Computed values

RbCaSb [P4/nmm]; r²SCAN+rVV10; energy separation between the two highest valence bands: 0.04 eV
tricesium phosphate [Pnma]; r2SCAN; energy separation between the two highest valence bands: 0.00 eV
Rb2Na2TeSe [P4mm]; r²SCAN+rVV10; energy separation between the two highest valence bands: 0.00 eV
RbAgMg2F6 [P4/mmm]; r2SCAN; energy separation between the two highest valence bands: 0.05 eV